1. Co3 La3 Sb1 in P2_1/m, no. 11: r2SCAN meta-GGA electrons per atom (filled shells, Sb 5s) 1.5, band centre from the Fermi level (filled shells, Sb 5s) -9.05 eV, electrons per atom (filled shells, Sb 5p) 3.8, band centre from the Fermi level (filled shells, Sb 5p) -2.29 eV
2. Ba2 Bi2 O7 in Imma, no. 74: r2SCAN meta-GGA electrons per atom (filled shells, O 2p) 5.1, band centre from the valence band top (filled shells, O 2p) -1.64 eV
3. I6 In1 Rb2 Sb1 in R3, no. 146: r2SCAN+rVV10 electrons per atom (filled shells, Rb 4p) 6.0, band centre from the valence band top (filled shells, Rb 4p) -12.14 eV, electrons per atom (filled shells, In 5s) 1.8, band centre from the valence band top (filled shells, In 5s) -4.13 eV, electrons per atom (filled shells, In 5p) 1.2, electrons per atom (filled shells, Sb 5s) 2.0
4. Ge1 K2 S2 Te1 in C2/m, no. 12: r2SCAN+rVV10 electrons per atom (filled shells, K 3p) 6.0, band centre from the valence band top (filled shells, K 3p) -13.49 eV, electrons per atom (filled shells, Ge 4s) 1.2, band centre from the valence band top (filled shells, Ge 4s) -9.73 eV, electrons per atom (filled shells, Ge 4p) 2.3, electrons per atom (filled shells, Te 5s) 1.8
5. B3 Cr1 Ni1 in Cmcm, no. 63: r2SCAN meta-GGA electrons per atom (filled shells, Cr 3d) 5.0, band centre from the Fermi level (filled shells, Cr 3d) -2.93 eV, electrons per atom (filled shells, Ni 3d) 8.7, band centre from the Fermi level (filled shells, Ni 3d) -3.01 eV, electrons per atom (filled shells, B 2p) 2.6, band centre from the Fermi level (filled shells, B 2p) -6.03 eV
6. Gd4 O4 Se4 V1 in C2/m, no. 12: r2SCAN meta-GGA electrons per atom (filled shells, Gd 5d) 1.4, band centre from the valence band top (filled shells, Gd 5d) -3.39 eV, electrons per atom (filled shells, Gd 4f) 7.1, band centre from the valence band top (filled shells, Gd 4f) -4.12 eV, electrons per atom (filled shells, V 3d) 3.3, band centre from the valence band top (filled shells, V 3d) -2.76 eV
7. Mo3 Nb1 V1 W1 in P2_1/m, no. 11: r2SCAN meta-GGA electrons per atom (filled shells, Mo 4d) 5.2, band centre from the Fermi level (filled shells, Mo 4d) -2.51 eV
8. Co3 Ga2 La1 in P6/mmm, no. 191: r2SCAN meta-GGA electrons per atom (filled shells, La 5d) 2.4, band centre from the Fermi level (filled shells, La 5d) -2.48 eV, electrons per atom (filled shells, La 4f) 0.2, band centre from the Fermi level (filled shells, La 4f) -1.58 eV, electrons per atom (filled shells, Co 3d) 7.8, band centre from the Fermi level (filled shells, Co 3d) -2.01 eV
9. Au5 Sb3 Sr2 in Ibam, no. 72: r2SCAN+rVV10 electrons per atom (filled shells, Au 5d) 9.7, band centre from the Fermi level (filled shells, Au 5d) -4.82 eV, electrons per atom (filled shells, Sb 5s) 1.8, band centre from the Fermi level (filled shells, Sb 5s) -9.84 eV, electrons per atom (filled shells, Sb 5p) 3.9, band centre from the Fermi level (filled shells, Sb 5p) -3.63 eV
10. Ir6 Mg1 Ta5 in Immm, no. 71: r2SCAN meta-GGA electrons per atom (filled shells, Ta 5d) 3.9, band centre from the Fermi level (filled shells, Ta 5d) -3.34 eV, electrons per atom (filled shells, Ir 5d) 8.0, band centre from the Fermi level (filled shells, Ir 5d) -3.67 eV
11. Al2 Cu2 La1 in I4/mmm, no. 139: r2SCAN meta-GGA electrons per atom (filled shells, Al 3p) 2.5, band centre from the Fermi level (filled shells, Al 3p) -2.37 eV
12. RaNiOsO6 in P312: r2SCAN+U electrons per atom (filled shells, Ni 3d) 8.2, band centre from the valence band top (filled shells, Ni 3d) -2.63 eV, electrons per atom (filled shells, Os 5d) 4.6, band centre from the valence band top (filled shells, Os 5d) -6.13 eV, electrons per atom (filled shells, O 2p) 4.9, band centre from the valence band top (filled shells, O 2p) -2.99 eV
13. K2 Sb1 Se4 Y1 in P2/m, no. 10: r2SCAN+rVV10 electrons per atom (filled shells, K 3p) 6.0, band centre from the valence band top (filled shells, K 3p) -13.64 eV, electrons per atom (filled shells, Y 4d) 1.7, electrons per atom (filled shells, Sb 5s) 1.9, band centre from the valence band top (filled shells, Sb 5s) -7.84 eV, electrons per atom (filled shells, Sb 5p) 2.3
14. Al4 Au2 Ga1 La1 in P4/nmm, no. 129: r2SCAN meta-GGA electrons per atom (filled shells, Ga 4s) 1.1, band centre from the Fermi level (filled shells, Ga 4s) -6.74 eV, electrons per atom (filled shells, Ga 4p) 2.5, band centre from the Fermi level (filled shells, Ga 4p) -2.70 eV, electrons per atom (filled shells, Al 3p) 2.2, band centre from the Fermi level (filled shells, Al 3p) -3.71 eV
15. Ag1 Bi2 O6 Rh1 in R3, no. 146: r2SCAN meta-GGA electrons per atom (filled shells, Rh 4d) 7.1, band centre from the valence band top (filled shells, Rh 4d) -2.93 eV, electrons per atom (filled shells, O 2p) 4.9, band centre from the valence band top (filled shells, O 2p) -3.86 eV
16. Al4 Ni1 Sr1 in Cmcm, no. 63: r2SCAN meta-GGA electrons per atom (filled shells, Ni 3d) 8.9, band centre from the Fermi level (filled shells, Ni 3d) -2.33 eV, electrons per atom (filled shells, Al 3p) 2.3, band centre from the Fermi level (filled shells, Al 3p) -2.90 eV
17. VFeBeGa in F-43m: r2SCAN meta-GGA electrons per atom (filled shells, V 3d) 4.0, band centre from the Fermi level (filled shells, V 3d) -2.25 eV, electrons per atom (filled shells, Fe 3d) 6.9, band centre from the Fermi level (filled shells, Fe 3d) -2.31 eV, electrons per atom (filled shells, Ga 4s) 0.9, band centre from the Fermi level (filled shells, Ga 4s) -8.50 eV
18. LaNi2Pt3 in P6/mmm: r2SCAN meta-GGA electrons per atom (filled shells, Pt 5d) 8.9, band centre from the Fermi level (filled shells, Pt 5d) -3.71 eV
19. C38H30Cl2O2P2Ru in P-1, no. 2: r2SCAN+rVV10 electrons per atom (filled shells, Ru 4d) 7.1, band centre from the valence band top (filled shells, Ru 4d) -2.37 eV, electrons per atom (filled shells, H 1s) 0.7, band centre from the valence band top (filled shells, H 1s) -6.01 eV, electrons per atom (filled shells, C 2p) 2.8, band centre from the valence band top (filled shells, C 2p) -4.89 eV
20. Br6 Cd1 Rb1 Tl1 in P312, no. 149: r2SCAN+rVV10 electrons per atom (filled shells, Rb 4p) 6.0, band centre from the valence band top (filled shells, Rb 4p) -8.90 eV, electrons per atom (filled shells, Tl 6s) 1.1, band centre from the valence band top (filled shells, Tl 6s) -5.36 eV, electrons per atom (filled shells, Tl 6p) 1.4, electrons per atom (filled shells, Cd 4d) 10
21. AgInSn in Cm: r2SCAN meta-GGA electrons per atom (filled shells, Sn 5s) 1.6, band centre from the Fermi level (filled shells, Sn 5s) -6.91 eV, electrons per atom (filled shells, Sn 5p) 2.6, band centre from the Fermi level (filled shells, Sn 5p) -3.04 eV
22. Cr1 K1 O4 Tl1 in Cmcm, no. 63: r2SCAN meta-GGA electrons per atom (filled shells, Cr 3d) 3.9, band centre from the valence band top (filled shells, Cr 3d) -4.24 eV, electrons per atom (filled shells, O 2p) 4.7, band centre from the valence band top (filled shells, O 2p) -2.73 eV
23. Hf3 Pd4 in R-3, no. 148: r2SCAN meta-GGA electrons per atom (filled shells, Hf 5d) 2.8, band centre from the Fermi level (filled shells, Hf 5d) -2.83 eV, electrons per atom (filled shells, Pd 4d) 9.2, band centre from the Fermi level (filled shells, Pd 4d) -3.96 eV
24. Fe2 Np1 Si2 in I4/mmm, no. 139: r2SCAN meta-GGA electrons per atom (filled shells, Np 6d) 2.7, band centre from the Fermi level (filled shells, Np 6d) -3.05 eV, electrons per atom (filled shells, Np 5f) 4.0, band centre from the Fermi level (filled shells, Np 5f) -0.82 eV, electrons per atom (filled shells, Fe 3d) 6.8, band centre from the Fermi level (filled shells, Fe 3d) -2.39 eV